Compound, Symmetry, System, Method, Remark, Result
ZrAgZn17, R3m, -, r2SCAN meta-GGA, -, wavelength of the dip in R(λ) 630 nm; R_min at the reflectivity dip 63 %
SbAsSe2S, P21/c, -, r2SCAN+rVV10, -, average volume per atom 26.8 A^3/atom
BaSc2S3, P-3m1, "(11-20)-oriented surface, 9.5 Å thick film", HSE06 hybrid DFT, -, calculated energy gap 0.00 eV
SrGeO2S, Cmcm, -, r2SCAN shifted to the HSE06 gap, -, direct optical absorption onset E_onset at 1 μm⁻¹ 4.37 eV; calculated energy difference ΔE (absorption onset minus band gap) 0.16 eV; direct optical absorption onset E_onset at 10 μm⁻¹ 5.82 eV; direct absorption coefficient at 589 nm 0.00 per μm; theoretical maximum power conversion efficiency of a 0.5 μm thick solar cell from direct absorption 0.0 %
HfTiZnIn, P4mm, -, HSE06 hybrid DFT, -, lowest zone-center optical phonon frequency (negative if imaginary) 96.62 cm^-1
Cs2RuBr2Cl4, I4/mmm, -, r2SCAN+rVV10 shifted to the HSE06 gap, -, calculated energy difference ΔE (absorption onset minus band gap) 0.14 eV; direct optical absorption onset E_onset at 10 μm⁻¹ 1.89 eV; direct absorption coefficient at 589 nm 0.0061 per μm; theoretical maximum power conversion efficiency of a 0.5 μm thick solar cell from direct absorption 12.3 %
GaS, R-3m, shear strain of +0.75% between the [11-20] and [0001] directions, PET-OMat-S+D3(BJ) (machine-learned potential), -, lowest zone-center optical phonon frequency (negative if imaginary) 64.91 cm^-1
tetragonal Fe3B, I-4, -, r2SCAN meta-GGA, -, "resistivity × MFP, worst axis 17.7 ×10⁻¹⁶ Ω m²; spin polarization P of the electric current 75 %"
glassy 69.5In2O3·30.5SiO2, -, -, r2SCAN+rVV10, a learned potential made the glass, ε∞ 4.01; static dielectric constant ε0 14.5
Cs3Fe2F9, P6_3/mmc, 300 K, r2SCAN+U, -, wavenumber below which modes carry 50% of the heat in a polycrystal with 100 nm grains 40 cm^-1; wavenumber below which modes carry 90% of the heat in a polycrystal with 100 nm grains 244 cm^-1
KHSi2O5, Pnma, -, r2SCAN meta-GGA, -, dNN(H–O) 1.20 Å; dNN(Si–O) 1.60 Å; dNN(K–O) 2.80 Å
Mg2Zn2As3, C2/m, -, r2SCAN meta-GGA, -, electron eff. mass (7° off the (100) normal) 0.11 m_0; effective mass of electrons along the crystallographic b axis 0.28 m_0; effective mass mn* for electrons 7° away from the c axis 1.1 m_0